At the PBEsol level, BaRhZn2 (space group R3m) shows a directionally averaged resistivity–mean free path product of 21.57 10⁻¹⁶ Ω m², a ρλ perpendicular to the c-axis of 17.72 10⁻¹⁶ Ω m², a ρλ along the c-axis of 38.12 10⁻¹⁶ Ω m², a Poisson's ratio (Hill) of 0.345, a vL (polycrystal) of 3.503 km/s and a polycrystalline shear wave velocity of 1.702 km/s. According to PBEsol, MgScCu (space group I4mm) has a directionally averaged resistivity–mean free path product of 9.857 10⁻¹⁶ Ω m², a ρλ perpendicular to the c-axis of 10.11 10⁻¹⁶ Ω m², a ρλ along the c-axis of 9.382 10⁻¹⁶ Ω m², a Poisson's ratio (Hill) of 0.247, a vL (polycrystal) of 5.323 km/s and a polycrystalline shear wave velocity of 3.084 km/s.